| Formula | Symmetry | Functional | R(450 nm) [%] | R(550 nm) [%] | R(633 nm) [%] | R(650 nm) [%] |
|---|---|---|---|---|---|---|
| tantalum nickel sulfide (Ta2NiS5) | Cmcm, orthorhombic | r²SCAN+rVV10 | 37 | 38 | 36 | 36 |